Computed values

rev-vdW-DF2 predicts that ZnCN2 (zinc cyanamide) in No. 119 has a unit cell volume of 105.0 Å³ and a number of formula units Z of 2.
DFT (LDA) gives CoGeMn in No. 194 a unit cell volume of 67.68 Å³ and a number of formula units Z of 2.
optB86b-vdW predicts that B3F3S3 in No. 176 has a unit cell volume of 359.1 Å³ and a number of formula units Z of 2.
DFT-PBEsol predicts that ORb in No. 71 has a unit cell volume (8 atoms) of 173.5 Å³.
DFT-r2SCAN gives NbP2Ta in No. 187 a unit cell volume of 63.59 Å³, a number of atoms in the cell of 4 and a volume per atom of 15.90 Å³.
MACE-MPA-0 (machine-learned potential) predicts that CaSe8Ti4 in No. 166 has a unit cell volume (hexagonal axes, 39 atoms) of 959.0 Å³.
r2SCAN+D3(BJ)-ATM predicts that Au3CuTa4Zr4 in No. 107 has a unit cell volume (Z = 2) of 447.1 Å³ and a volume per atom of 18.63 Å³.
HISS gives S3Se3Sn4Zn2 in No. 156 a unit cell volume (12 atoms) of 377.0 Å³.
DFT-HSE06 gives LuScSe2 in R3m a unit cell volume (hexagonal axes) of 256.1 Å³, a number of formula units Z of 3 and a volume per atom of 21.34 Å³.
r2SCAN+U predicts that F4MnTl in No. 15 has a unit cell volume of 362.6 Å³, a number of formula units Z of 4 and a volume per atom of 15.11 Å³.
PET-OMat-S (machine-learned potential) predicts that Al2NP in No. 31 has a unit cell volume of 119.2 Å³ and a number of formula units Z of 2.
HSE12s gives AgInNi2 in No. 123 a unit cell volume (4 atoms) of 57.51 Å³.
DFT-r2SCAN gives LiO4SiTl in No. 62 a unit cell volume of 329.0 Å³ and a number of atoms in the cell of 28.
MS-B86bl gives Ru2VZn in No. 123 a unit cell volume (Z = 1) of 53.35 Å³.
DFT-r2SCAN gives Co3ScTi2 in No. 123 a unit cell volume of 84.36 Å³, a number of formula units Z of 1 and a volume per atom of 14.06 Å³.
rVV10 gives CdClSb in No. 11 a unit cell volume (6 atoms) of 177.8 Å³.
HSE03 predicts that CaNi4O6S2 in No. 164 has a unit cell volume (Z = 1) of 164.2 Å³ and a volume per atom of 12.63 Å³.
sX-LDA gives Cl4I2Rb2Te in No. 87 a unit cell volume (Z = 2) of 588.9 Å³ and a volume per atom of 32.72 Å³.
DFT-r2SCAN gives rock-salt terbium phosphide a unit cell volume (Z = 4) of 184.8 Å³.
DFT-PBEsol gives CaNa2O4Zr in No. 2 a unit cell volume (24 atoms) of 309.5 Å³ and a volume per atom of 12.89 Å³.
DFT-r2SCAN gives Ca4SeTe3 in No. 65 a unit cell volume (16 atoms) of 493.7 Å³.
DFT-r2SCAN predicts that La12Ni7 in Im-3 has a unit cell volume of 1010 Å³ and a number of atoms in the cell of 38.
MACE-MPA-0+D3(BJ) (machine-learned potential) predicts that MoS4Se4W3 in No. 6 has a unit cell volume of 229.8 Å³ and a number of formula units Z of 1.
SG4 gives Al4YZn in No. 71 a unit cell volume of 221.1 Å³, a number of atoms in the cell of 12 and a volume per atom of 18.42 Å³.